Calculated properties

We ran DFT-PBEsol on cubic Mg2Ca6O (Fm-3m) and found that its lowest optical phonon at the zone centre (negative if imaginary) is 41.68 cm⁻¹, its mean linear thermal expansion coefficient at 300 K is 20.79 10⁻⁶/K, its mean Grüneisen parameter at 300 K is 1.329, its heat capacity at constant pressure at 300 K is 225.18 J/(mol K) and its entropy at 298.15 K is 322.11 J/(mol K).
When orthorhombic ZnCo2Zr2 (Immm) is calculated with DFT (r2SCAN), the energy above hull is 40 meV/atom, the cohesive energy is 4.74 eV/atom, the states at Fermi level is 0.59 per eV per atom, the unenhanced Sommerfeld coefficient is 6.90 mJ/(mol K²) and the density is 7.67 g/cm³.
We ran PBEsol+DMFT on monoclinic RuTa2 (C2/m) and found that its electronic heat capacity coefficient γ is 5.235 mJ/(mol K²).
When orthorhombic In9Au2La3 (Immm) is calculated with DFT (r2SCAN), the energy above hull is 35 meV/atom, the cohesive energy is 3.45 eV/atom, the states at Fermi level is 0.34 per eV per atom, the unenhanced Sommerfeld coefficient is 11.2 mJ/(mol K²), the density is 8.54 g/cm³ and the formation energy with spin-orbit coupling is -0.585 eV/atom.
When monoclinic IrBa4I2Br (P2/m) is calculated with r2SCAN+rVV10, the energy above hull is 18 meV/atom, the cohesive energy is 3.98 eV/atom, the states at Fermi level is 0.57 per eV per atom, the unenhanced Sommerfeld coefficient is 10.80 mJ/(mol K²), the density is 5.66 g/cm³ and the formation energy with spin-orbit coupling is -1.353 eV/atom.
We ran DFT (r2SCAN) on hexagonal In3Hg2NiY3 (P-62m) and found that its energy above hull is 0.0 meV/atom, its cohesive energy is 3.40 eV/atom, its states at Fermi level is 0.41 per eV per atom, its unenhanced Sommerfeld coefficient is 8.73 mJ/(mol K²), its density is 8.65 g/cm³ and its formation energy with spin-orbit coupling is -0.651 eV/atom.
We ran DFT (r2SCAN) on cubic ZnPd7 (Fm-3m) and found that its energy above hull is 8 meV/atom, its cohesive energy is 3.95 eV/atom, its states at Fermi level is 1.36 per eV per atom, its unenhanced Sommerfeld coefficient is 25.68 mJ/(mol K²) and its density is 11.44 g/cm³.
We ran DFT (r2SCAN) on amorphous zirconium-iridium-silicon-boron (56 at.% Zr, 14 at.% Ir, 5 at.% Si and 25 at.% B) (remark: a learned potential made the glass) and found that its vibrational entropy at 300 K is 3.55 k_B per atom and its zero-point energy is 44.9 meV/atom.
Experiment gives unstrained NbS2 (2H, P63/mmc) a Sommerfeld coefficient of 18 mJ/(mol K²) (approximate value). We ran PBEsol+DMFT on 2H-NbS2 (P63/mmc) (-1% uniaxial strain along [11-20]) and found that its electronic heat capacity coefficient γ is 7.533 mJ/(mol K²).
When tetragonal IrRh6Sc (P4/mmm) is calculated with DFT (r2SCAN), the energy above hull is 86 meV/atom, the cohesive energy is 5.78 eV/atom, the states at Fermi level is 0.99 per eV per atom, the unenhanced Sommerfeld coefficient is 18.72 mJ/(mol K²), the density is 12.39 g/cm³ and the formation energy with spin-orbit coupling is -0.310 eV/atom.
We ran DFT (r2SCAN) on hexagonal Rh2CaGe (P63/mmc) and found that its energy above hull is 5 meV/atom, its cohesive energy is 4.93 eV/atom, its states at Fermi level is 0.53 per eV per atom, its unenhanced Sommerfeld coefficient is 5.00 mJ/(mol K²) and its density is 7.63 g/cm³.
We ran DFT (r2SCAN) on tetragonal AgCoTi4 (P4/mmm) and found that its energy above hull is 1 meV/atom, its cohesive energy is 4.55 eV/atom, its states at Fermi level is 0.58 per eV per atom, its unenhanced Sommerfeld coefficient is 8.16 mJ/(mol K²) and its density is 6.29 g/cm³.
When orthorhombic InBiBa2S5 (Cmc21) is calculated with r2SCAN+rVV10, the isochoric heat capacity (50 K) is 81.0 J/(mol K), the isochoric heat capacity (100 K) is 148.5 J/(mol K), the isochoric heat capacity (200 K) is 198.0 J/(mol K), the isochoric heat capacity (298 K) is 211.5 J/(mol K), the isochoric heat capacity (600 K) is 221.4 J/(mol K) and the isochoric heat capacity (1000 K) is 223.2 J/(mol K).
When tetragonal Pt6BaSb4 (I-42m) is calculated with DFT (r2SCAN), the energy above hull is 106 meV/atom, the cohesive energy is 4.71 eV/atom, the states at Fermi level is 0.41 per eV per atom, the unenhanced Sommerfeld coefficient is 10.6 mJ/(mol K²), the density is 12.34 g/cm³ and the formation energy with spin-orbit coupling is -0.456 eV/atom.
When MoGe (P213) is calculated with PBEsol+DMFT, the electronic heat capacity coefficient γ is 4.004 mJ/(mol K²).
We ran r2SCAN+rVV10 on amorphous Si0.36C0.64:H (11 at.% H, mass density 2.362 g cm⁻³) (remark: a learned potential made the glass) and found that its vibrational entropy at 300 K is 1.111 k_B per atom and its zero-point energy is 135 meV/atom.
When CuAu-I ordered GaInAs2 (P-4m2) is calculated with hybrid HSE06, quasi-harmonic to first order, at constant pressure, with the electrons' part, if any, the heat capacity at constant pressure at 300 K by HSE06 is 94.4 J/(mol K).
We ran DFT (r2SCAN) on tetragonal Ca2Sr2BaF10 (I4/mmm) and found that its vibrational entropy (50 K) is 24 J/(mol K), its vibrational entropy (100 K) is 104 J/(mol K), its vibrational entropy (200 K) is 273 J/(mol K), its vibrational entropy (298 K) is 400 J/(mol K), its vibrational entropy (600 K) is 648 J/(mol K) and its vibrational entropy (1000 K) is 836 J/(mol K).
We ran r2SCAN+U on MnFe3O5 (Cmcm) and found that its isochoric heat capacity (50 K) is 21.6 J/(mol K), its isochoric heat capacity (100 K) is 71.1 J/(mol K), its isochoric heat capacity (200 K) is 145.8 J/(mol K), its isochoric heat capacity (298 K) is 180.9 J/(mol K), its isochoric heat capacity (600 K) is 211.5 J/(mol K) and its isochoric heat capacity (1000 K) is 219.6 J/(mol K).
When La4SnBiO (Cmcm) is calculated with r2SCAN+rVV10, the energy above hull is 37 meV/atom, the cohesive energy is 5.27 eV/atom, the states at Fermi level is 0.57 per eV per atom, the unenhanced Sommerfeld coefficient is 9.38 mJ/(mol K²), the density is 7.19 g/cm³ and the formation energy with spin-orbit coupling is -1.578 eV/atom.
We ran r2SCAN+rVV10 on amorphous germanium-antimony-selenium (20 at.% Ge, 26 at.% Sb and 54 at.% Se) (remark: a learned potential made the glass) and found that its vibrational entropy at 300 K is 5.15 k_B per atom and its zero-point energy is 24.1 meV/atom.
We ran PBEsol+DMFT on SrFeHgGa2 (P4/mmm) (remark: not the ground state) and found that its electronic heat capacity coefficient γ is 9.545 mJ/(mol K²).
When tetragonal RhLaP (I41md) is calculated with DFT (r2SCAN), the vibrational entropy (50 K) is 13.5 J/(mol K), the vibrational entropy (100 K) is 40.5 J/(mol K), the vibrational entropy (200 K) is 81.6 J/(mol K), the vibrational entropy (298 K) is 108.9 J/(mol K), the vibrational entropy (600 K) is 159.3 J/(mol K) and the vibrational entropy (1000 K) is 197.4 J/(mol K).
We ran r2SCAN, harmonic on rhombohedral Mg5SeS4 (R3m) and found that its ratio of the lowest phonon gap's upper edge to its lower (1 if there is no gap) by r2SCAN is 1.04, its zero-point energy by r2SCAN is 44.1 meV per atom and its vibrational entropy at 298 K by r2SCAN is 266 J/(mol K).